First-principles data

Ag3MnCr8S16 [No. 160]; DFT (r2SCAN); unit-cell volume (hexagonal axes): 1561 Å³; number of atoms in the cell: 84
NbSnS2Se2 [No. 156]; r²SCAN+D3(BJ); conventional cell volume: 135.5 Å³; number of atoms in the cell: 6
SmLa [No. 221]; SevenNet-0 (machine-learned potential); conventional cell volume: 71.24 Å³; number of formula units Z: 1; volume per atom: 35.62 Å³
PdIrSi2 [No. 25]; DFT (PBE); conventional cell volume (12 atoms): 169.4 Å³
Ag2SiS3 [Cc]; DFT (PBEsol); volume of the unit cell (24 atoms): 490.3 Å³
Ca4Mg7N8 [No. 156]; DFT (r2SCAN); cell volume (Z = 1): 245.1 Å³; volume per atom: 12.90 Å³
Dy11Ni4In9 [No. 65]; DFT (r2SCAN); cell volume (48 atoms): 1119 Å³
Sr3CdO4 [No. 221]; PET-OMAD-S (machine-learned potential); volume of the unit cell (Z = 1): 126.6 Å³; volume per atom: 15.83 Å³
I3F [No. 36]; HSE06+D3; cell volume: 624.7 Å³; number of atoms in the cell: 16
Hf2In2C [No. 166]; PET-OMat-S (machine-learned potential); unit-cell volume (hexagonal axes, Z = 3): 295.3 Å³; volume per atom: 19.69 Å³
fcc Fe [No. 225]; MACE-MPA-0 (machine-learned potential) (remark: not the ground state); unit cell volume: 41.18 Å³; number of atoms in the cell: 4
Sb3AsO2S4 [Cm]; r²SCAN+D3(BJ); unit cell volume: 421.1 Å³; number of formula units Z: 2
Y2Sc2InN5 [I4/mmm]; DFT (PBEsol); unit cell volume: 256.4 Å³; number of atoms in the cell: 20; volume per atom: 12.82 Å³
RbNa3Pd2C4 [No. 156]; r²SCAN+rVV10; unit cell volume: 204.1 Å³; number of formula units Z: 1
MoRuCoAl [Pmmm]; hybrid DFT (HSE06); unit cell volume: 54.18 Å³; number of formula units Z: 1; volume per atom: 13.55 Å³
Cd3ZnS2Te2 [No. 25]; DFT (r2SCAN); unit-cell volume (8 atoms): 226.9 Å³; volume per atom: 28.36 Å³
Fe3CoNi2 [No. 47]; MEAM (force field) (remark: doubtful: it relaxed to a cell whose proportions differ from the given one's by over 8%); unit cell volume: 69.08 Å³; number of atoms in the cell: 6; volume per atom: 11.51 Å³
Sc2Ge2Se5 [No. 8]; PET-OMat-S (machine-learned potential); conventional cell volume (Z = 2): 436.5 Å³
WAs2 [No. 12]; hybrid DFT (HSE06); unit-cell volume: 200.2 Å³; number of atoms in the cell: 12
diamond-cubic Ge [No. 227]; SevenNet-l3i5 (machine-learned potential); unit cell volume: 190.1 Å³; number of atoms in the cell: 8; volume per atom: 23.76 Å³
Cu2IrO4 [No. 74]; DFT (r2SCAN); volume of the conventional unit cell (28 atoms): 307.7 Å³; volume per atom: 10.99 Å³
YAuSi [No. 186]; OFR2; unit cell volume: 121.1 Å³; number of formula units Z: 2; volume per atom: 20.19 Å³
NiLi8 [I4/mmm]; DFT (PBEsol); volume of the conventional unit cell (18 atoms): 299.2 Å³
InBPSb [No. 25]; DFT (PBEsol); cell volume (4 atoms): 84.72 Å³